Calculated properties

[DFT (PBEsol)] Mn2CoAu (#123) (remark: not the ground state): cell volume V (Z = 1) = 54.02 Å³
[DFT (PBEsol)] rosiaite-type CaSb2O6: cell volume V (Z = 1) = 120.0 Å³, volume per atom = 13.34 Å³
[r2SCAN meta-GGA] Rb3MgPd2F9 (P4/mmm): cell volume V = 227.0 Å³, number of atoms in the cell = 15
[r2SCAN meta-GGA] Y2NiGe6 (#38): cell volume V = 344.2 Å³, number of atoms in the cell = 18
[DFT (PBEsol)] CaFe4Sb12 skutterudite: cell volume V (Z = 2) = 744.3 Å³, volume per atom = 21.89 Å³
[PET-OMat-S (machine-learned potential)] Ni2InSb (Pmn21): cell volume V (8 atoms) = 135.5 Å³
[r2SCAN meta-GGA] RbK4AlO4 (#59): cell volume V (20 atoms) = 388.2 Å³, volume per atom = 19.41 Å³
[HSE06 hybrid DFT] Ni12AlSi3 (#123): cell volume V = 168.1 Å³, number of atoms in the cell = 16
[DFT (PBEsol)] B20 CoSi (P213): cell volume V (8 atoms) = 84.43 Å³
[r2SCAN meta-GGA] Hf2GaSb3 (P-4m2): cell volume V = 132.7 Å³, number of atoms in the cell = 6
[DFT (PBE)] CuPt-ordered InGaSb2: cell volume V (hexagonal axes) = 399.9 Å³, number of formula units Z = 3
[PET-MAD-S 1.6+D3(BJ) (machine-learned potential)] HgZn4S3Se2 (R3m): cell volume V (hexagonal axes, 30 atoms) = 650.9 Å³
[optPBE-vdW] Ba2PbSnSe3S (#6): cell volume V (Z = 1) = 261.2 Å³
[r2SCAN meta-GGA] Ti4CuSnC2 (#187): cell volume V = 111.1 Å³, number of atoms in the cell = 8
[DFT (PBEsol)] ordered Ga0.75Al0.25P0.25As0.75 (#160): cell volume V (hexagonal axes) = 529.7 Å³, number of atoms in the cell = 24
[PET-OMAD-S (machine-learned potential)] LiLaZn4Ge4 (#99): cell volume V = 187.1 Å³, number of atoms in the cell = 10
[r2SCAN meta-GGA] AgAu14Ga (#38): cell volume V = 557.8 Å³, number of formula units Z = 2
[PET-MAD-S 1.6 (machine-learned potential)] AuInSe2 (P3m1): cell volume V = 112.3 Å³, number of formula units Z = 1
[r2SCAN meta-GGA] CuAuO2 (#166): cell volume V (hexagonal axes) = 140.5 Å³, number of formula units Z = 3
[r2SCAN meta-GGA] Mg15Hf48FeN16 (#42): cell volume V (320 atoms) = 5638 Å³, volume per atom = 17.62 Å³
[PET-OMat-S (machine-learned potential)] CoSe2 (#12): cell volume V = 313.7 Å³, number of formula units Z = 6, volume per atom = 17.43 Å³
[MACE-MPA-0 (a learned potential that was trained on PBE), at its own relaxed structure and not DFT's] antifluorite Na2Te: cell volume V = 388.8 Å³, number of atoms in the cell = 12, volume per atom = 32.40 Å³
[DFT (PBEsol)] VIr2Te6 (#12): cell volume V (Z = 2) = 430.4 Å³
[MACE-MPA-0 (machine-learned potential)] AlN (#216): cell volume V = 85.68 Å³, number of atoms in the cell = 8